First-principles data

[DFT-r2SCAN] K3Tl3PbO8 in R-3m: distance to the convex hull = 0.0 meV per atom, E_coh = 3.45 eV/atom, ρ_calc = 7.06 g/cm³, formation energy with SOC = -1.123 eV/atom
[DFT-PBEsol] Lu3CuO6 in P-1: effective mass of electrons = 1.75 m0
[PET-OMat-S+D3(BJ) (machine-learned potential)] K₂HgBrCl₃ in No. 8: compression modulus = 13 GPa
[r2SCAN+rVV10] K₂ThSe₃ in No. 12: hole eff. mass (a direction) = 2.6 m0, b-axis hole effective mass = 3.4 m0, hole effective mass mh* normal to the (001) plane = 8.6 m0